La₄SbPSe₂ in No. 10 by r2SCAN+rVV10 => atomic volume 29.7 Å³/atom
ordered Ga₀.₂₅Al₀.₇₅N in No. 8, Ho atom occupying a Ga lattice site (Ho_Ga) by r2SCAN with HSE06 band edges => number of unpaired electrons outside 4f shells in charge state +1 1, number of unpaired electrons outside 4f shells in charge state 0 0.00
CuAlS2 in P-4m2, N on S's site by HSE (remark: further charges may be stable) => (0/-) charge transition level above the VBM 0.69 eV, (0/-) charge transition level below the CBM 2.07 eV
BaAuSn₂ in No. 63 by r²SCAN => ΔHf -0.68 eV/atom
MgTi3Zn4 in Pmmm, (011) surface, ending in MgZn over TiZn by r²SCAN => work function 3.86 eV
Ca₂AuBi in No. 225, -1.5% equibiaxial strain in (001) by r2SCANh => atomic volume 26.6 Å³/atom
Sc₄AsSe₄ in No. 12, in the unit cell of Sc₄AsTe₄ by GGA-PBEsol => density of states within about 0.2 eV of the Fermi energy 0.368 states/eV per atom, shear modulus (VRH average) 29.34 GPa, aggregate Young's modulus Y (VRH) 65.65 GPa, ν (Hill average) 0.119, longitudinal sound velocity vl (polycrystalline) 4.030 km/s, polycrystalline shear wave velocity 2.651 km/s
NiSn4 in P4/nbm by r²SCAN (remark: doubtful: it relaxed to a cell whose proportions differ from the given one's by over 8%) => density of states within about 0.4 eV of the Fermi energy 0.395 states/eV per atom
Cs₃Ag₂O₄ in No. 63 by r²SCAN => effective electron mass in the c direction 13 m₀, a-axis electron effective mass 22 m₀
La₄Bi₂O in No. 139 by r2SCAN+rVV10 => ΔHf -1.61 eV/atom
PbSnS2 in R-3m by r2SCAN+rVV10+SOC => atomic volume 25.0 Å³/atom
Y₂Pt₃ZnGa₄ in No. 115 by r²SCAN => main component Vzz of the EFG tensor at Y 5.38 ×10²¹ V/m², EFG asymmetry parameter η at the Y site 0.07
barium zincate in No. 166 by r²SCAN => ΔE_hull 155 meV atom⁻¹, cohesive energy per atom 4.40 eV/atom, D_calc 4.39 g cm⁻³
Rb₂Cu₂US₄ in No. 12 by r²SCAN => main component Vzz of the EFG tensor at Rb -3.89 ×10²¹ V/m², EFG asymmetry parameter η at the Rb site 0.11, absolute value of the nuclear quadrupole coupling constant of rubidium 12.5 MHz, frequency of the uppermost Rb NQR line 6.29 MHz, main component Vzz of the EFG tensor at Cu -1.25 ×10²¹ V/m², EFG asymmetry parameter η at the Cu site 0.45
TiTcRhSn in No. 216, 119Sn nuclear gamma resonance (NGR) spectrum by r²SCAN => Sn Mössbauer isomer shift with respect to CaSnO₃ or SnO₂ 1.24 mm/s, Mössbauer quadrupole splitting of tin 0.00 mm/s
ScTiPt₂ in No. 63 by r²SCAN => atomic volume 17.2 Å³/atom
NdY₃S₆ in No. 11 by r2SCAN shifted to the HSE06 gap (remark: 4f levels left out) => computed excess of the optical onset over the energy gap 0.66 eV, absorption threshold for vertical transitions at α = 10 μm⁻¹ 3.77 eV, direct optical absorption coefficient α at λ = 589 nm 0.030 per μm, limiting efficiency of a 0.5-micrometre-thick solar cell based on the direct absorption spectrum 9.4 %
ordered In₀.₂Ga₀.₈As in No. 8, (010) face, 6.1 Å thick by HSE => computed energy band gap 0.87 eV [measured: In0.2Ga0.8As (alloy, F-43m): band gap 1.13 eV (film, 300 K, direct; epitaxial single crystal on (100) GaAs, n = 1e17-1e18 cm-3, electroreflectance)]
langbeinite-type K₂Mg₂Be₃F₁₂ by r²SCAN => me* 0.60 m₀
La₂SiO₄Se in No. 57 by r²SCAN => B/G 2.09, vl 5.44 km/s, transverse wave speed cT 2.94 km/s, average sound velocity 3.28 km/s, characteristic Debye temperature Θ 386 K, κph,min 0.98 W/m-K
ScUSe₃ in No. 63 by r²SCAN => average Bader volume per Sc atom 10.8 Å^3, average Bader volume per U atom 21.7 Å^3, average Bader volume per Se atom 29.7 Å^3
RbTl₃In₂Br₆ in No. 12 by r2SCAN+rVV10 => ΔE_hull 50 meV atom⁻¹, cohesive energy per atom 2.85 eV/atom, D_calc 5.36 g cm⁻³, SOC-corrected formation energy -0.965 eV/atom
C₅H₃BrN₂S in No. 14 by HSE => computed energy band gap 4.23 eV
I-42d ZnGeP2(100) on P-4m2 Ga2AsP(001) [zincblende (100)], fit 4 by r2SCAN+rVV10 with HSE06 band edges (remark: not checked against measurements) => valence-band offset (ZnGeP₂ minus Ga₂AsP) -0.20 eV, conduction-band offset (ZnGeP₂ minus Ga₂AsP) -0.09 eV
Ca₂Hf₇O₁₆ in No. 148, Al atom occupying a Hf lattice site (Al_Hf), site (0.0, 0.37, 0.89), multiplicity 18, Wyckoff letter f by r2SCAN with HSE06 band edges => unpaired-electron count n_unp at a net charge of +1 0.00, unpaired-electron count n_unp at a net charge of 0 1, unpaired-electron count n_unp at a net charge of -1 0.00
CuS3Br in Pmna by r2SCAN shifted to the HSE06 gap => na(589 nm) 2.78, RI at 589 nm (along b) 2.29, n (E ∥ c, λ = 589 nm) 2.71
Y₂SnTe₄ in No. 8, under an applied pressure of 1.5 GPa by HSE => maximum first-shell Y–neighbour separation r_max 3.135 Å, volume change -4.277 %
Na3CrTi2S6 in C2/m by r²SCAN => plasma energy ħω_p 1.48 eV, rms band velocity at the Fermi level 2.19 ×10⁵ m/s, ρ0 × λ 51.9 ×10⁻¹⁶ Ω m², minimum unscreened plasma frequency 0.46 eV, maximum plasma energy ħω_p 2.09 eV, best-axis ρλ 26.7 ×10⁻¹⁶ Ω m²
NaMg₂AlSeS₃ in No. 8, +2% equibiaxial strain in (010) by r²SCAN => atomic volume 23.9 Å³/atom
NaTlP2O7 in P-1 by r²SCAN => electron effective mass along an axis tilted 22 degrees from [1−11] 0.50 m₀, electron effective mass along an axis tilted 5 degrees from [110] 0.56 m₀, electron effective mass along an axis tilted 22 degrees from [10−1] 0.96 m₀
NaLa2RuO6 in P21/c, at 600 K by r²SCAN => 50% thermal conductivity accumulation frequency 47 cm^-1, 90% thermal conductivity accumulation frequency 153 cm^-1
Sr4GeSi3 in Pmm2 by r²SCAN => elastic stiffness constant C11 94.4 GPa, elastic stiffness constant C12 26.0 GPa, elastic stiffness constant C13 21.0 GPa, elastic stiffness constant C22 90.2 GPa, elastic stiffness constant C23 28.4 GPa, elastic stiffness constant C33 77.9 GPa